Computed values

When an In2Se3-up/PbI₂ heterobilayer is calculated with r2SCAN+rVV10 with HSE06 band edges (remark: this method failed a lab check: barrier for holes), the hole barrier from the lower sheet into the upper is 0.0590 eV.